Simulation summary

Calculations on SrBiCuOSe2 [P21/m] with r²SCAN shifted to the HSE06 gap yield a computed onset above band gap of 0.10 eV, an onset of direct absorption at 10 per μm of 2.21 eV, a direct absorption at 589 nm of 8.3 per μm and an efficiency of an ideal solar cell 0.5 μm thick by direct absorption of 21.4 %.

Calculations on rhombohedral K3Ce3PaS8 [R-3m, #166] with r²SCAN+rVV10 shifted to the HSE06 gap yield a computed onset above band gap of 0.09 eV, an onset of direct absorption at 10 per μm of 4.54 eV, a direct absorption at 589 nm of 6.2 per μm and an efficiency of an ideal solar cell 0.5 μm thick by direct absorption of 23.0 %.

With r²SCAN+U shifted to the HSE06 gap, we obtain for rhombohedral K4CeAc3O8 [R-3m, #166] a computed onset above band gap of 1.46 eV, an onset of direct absorption at 10 per μm of 5.93 eV, a direct absorption at 589 nm of 0.00 per μm and an efficiency of an ideal solar cell 0.5 μm thick by direct absorption of 1.9 %.

Calculations on monoclinic AgBr5 [P21/m, #11] with r²SCAN+rVV10 shifted to the HSE06 gap yield a computed onset above band gap of 0.26 eV, an onset of direct absorption at 10 per μm of 2.73 eV, a direct absorption at 589 nm of 0.00 per μm and an efficiency of an ideal solar cell 0.5 μm thick by direct absorption of 8.3 %.

Calculations on Cs2NaInBi2 [Ibam] with r²SCAN shifted to the HSE06 gap + SOC yield a computed onset above band gap of 0.26 eV, an onset of direct absorption at 10 per μm of 1.37 eV, a direct absorption at 589 nm of 21 per μm and an efficiency of an ideal solar cell 0.5 μm thick by direct absorption of 4.3 %.

With r²SCAN+rVV10 shifted to the HSE06 gap, we obtain for NaAc2InTe4 [P2/m] a computed onset above band gap of 0.94 eV, an onset of direct absorption at 10 per μm of 3.03 eV, a direct absorption at 589 nm of 1.6 per μm and an efficiency of an ideal solar cell 0.5 μm thick by direct absorption of 11.1 %.

With r²SCAN shifted to the HSE06 gap, we obtain for orthorhombic Fr3Pt2O4 [Cmcm, #63] a computed onset above band gap of 0.03 eV, an onset of direct absorption at 10 per μm of 1.05 eV, a direct absorption at 589 nm of 1.0 per μm and an efficiency of an ideal solar cell 0.5 μm thick by direct absorption of 27.5 %.

With r²SCAN+rVV10 shifted to the HSE06 gap, we obtain for tetragonal NaInSnSe4 [I-4, #82] a computed onset above band gap of 0.09 eV, an onset of direct absorption at 10 per μm of 3.17 eV, a direct absorption at 589 nm of 0.00 per μm and an efficiency of an ideal solar cell 0.5 μm thick by direct absorption of 11.0 %.

With r²SCAN+rVV10 shifted to the HSE06 gap, we obtain for trigonal RbCuPtCl6 [P312, #149] a computed onset above band gap of 0.05 eV, an onset of direct absorption at 10 per μm of 1.48 eV, a direct absorption at 589 nm of 0.061 per μm and an efficiency of an ideal solar cell 0.5 μm thick by direct absorption of 16.9 %.

With r²SCAN+rVV10 shifted to the HSE06 gap, we obtain for Tl2SnSeS [P21/m] a computed onset above band gap of 0.13 eV, an onset of direct absorption at 10 per μm of 1.61 eV, a direct absorption at 589 nm of 24 per μm and an efficiency of an ideal solar cell 0.5 μm thick by direct absorption of 21.9 %.

With r²SCAN+U shifted to the HSE06 gap, we obtain for BiMgCoO5 [P21/c] a computed onset above band gap of 0.37 eV, an onset of direct absorption at 10 per μm of 2.89 eV, a direct absorption at 589 nm of 0.00 per μm and an efficiency of an ideal solar cell 0.5 μm thick by direct absorption of 10.6 %.

Calculations on monoclinic FePdBr5 [C2/c, #15] with r²SCAN+U+rVV10 shifted to the HSE06 gap yield a computed onset above band gap of 0.26 eV, an onset of direct absorption at 10 per μm of 2.23 eV, a direct absorption at 589 nm of 5.6 per μm and an efficiency of an ideal solar cell 0.5 μm thick by direct absorption of 24.4 %.

Calculations on orthorhombic Cs2FeTe2 [Ibam, #72] with r²SCAN+rVV10 shifted to the HSE06 gap yield a computed onset above band gap of 0.12 eV, an onset of direct absorption at 10 per μm of 2.45 eV, a direct absorption at 589 nm of 0.00 per μm and an efficiency of an ideal solar cell 0.5 μm thick by direct absorption of 12.2 %.

With r²SCAN shifted to the HSE06 gap, we obtain for RbGe [I41/acd] a computed onset above band gap of 0.30 eV, an onset of direct absorption at 10 per μm of 2.03 eV, a direct absorption at 589 nm of 15 per μm and an efficiency of an ideal solar cell 0.5 μm thick by direct absorption of 21.7 %.

Calculations on monoclinic Na2InSbSe4 [P2/m, #10] with r²SCAN+rVV10 shifted to the HSE06 gap yield a computed onset above band gap of 0.86 eV, an onset of direct absorption at 10 per μm of 2.23 eV, a direct absorption at 589 nm of 4.4 per μm and an efficiency of an ideal solar cell 0.5 μm thick by direct absorption of 11.1 %.

Calculations on hexagonal Dy3CuGeSe7 [P63, #173] with r²SCAN shifted to the HSE06 gap (remark: 4f levels left out) yield a computed onset above band gap of 0.32 eV, an onset of direct absorption at 10 per μm of 2.98 eV, a direct absorption at 589 nm of 0.015 per μm and an efficiency of an ideal solar cell 0.5 μm thick by direct absorption of 13.4 %.

With r²SCAN+U shifted to the HSE06 gap, we obtain for tetragonal CoMnGaO4 [P4122, #91] a computed onset above band gap of 0.37 eV, an onset of direct absorption at 10 per μm of 3.47 eV, a direct absorption at 589 nm of 0.22 per μm and an efficiency of an ideal solar cell 0.5 μm thick by direct absorption of 14.5 %.

Calculations on orthorhombic Ag2PbSiS4 [I222, #23] with r²SCAN shifted to the HSE06 gap yield a computed onset above band gap of 0.45 eV, an onset of direct absorption at 10 per μm of 3.10 eV, a direct absorption at 589 nm of 2.6 per μm and an efficiency of an ideal solar cell 0.5 μm thick by direct absorption of 19.0 %.

Calculations on monoclinic VSeCl [C2/m, #12] with r²SCAN+rVV10 shifted to the HSE06 gap yield a computed onset above band gap of 0.04 eV, an onset of direct absorption at 10 per μm of 1.94 eV, a direct absorption at 589 nm of 8.4 per μm and an efficiency of an ideal solar cell 0.5 μm thick by direct absorption of 28.1 %.

Calculations on monoclinic CaNi2O4 [P2/c, #13] with r²SCAN+U shifted to the HSE06 gap yield a computed onset above band gap of 0.22 eV, an onset of direct absorption at 10 per μm of 2.73 eV, a direct absorption at 589 nm of 0.00 per μm and an efficiency of an ideal solar cell 0.5 μm thick by direct absorption of 13.5 %.

Calculations on trigonal MnSnTeO6 [P321, #150] with r²SCAN+U shifted to the HSE06 gap yield a computed onset above band gap of 1.06 eV, an onset of direct absorption at 10 per μm of 4.33 eV, a direct absorption at 589 nm of 0.0068 per μm and an efficiency of an ideal solar cell 0.5 μm thick by direct absorption of 5.2 %.

Calculations on orthorhombic RbNaSe3 [Cmc21, #36] with r²SCAN+rVV10 shifted to the HSE06 gap yield a computed onset above band gap of 0.11 eV, an onset of direct absorption at 10 per μm of 2.27 eV, a direct absorption at 589 nm of 5.6 per μm and an efficiency of an ideal solar cell 0.5 μm thick by direct absorption of 23.1 %.

Calculations on CaAl2Te4 [P4/nbm] with r²SCAN+rVV10 shifted to the HSE06 gap yield a computed onset above band gap of 0.84 eV, an onset of direct absorption at 10 per μm of 3.29 eV, a direct absorption at 589 nm of 0.079 per μm and an efficiency of an ideal solar cell 0.5 μm thick by direct absorption of 7.1 %.

Calculations on monoclinic C34H22S4 [C2/m, #12] with r²SCAN+rVV10 shifted to the HSE06 gap yield a computed onset above band gap of 0.00 eV and an efficiency of an ideal solar cell 0.5 μm thick by direct absorption of 32.7 %.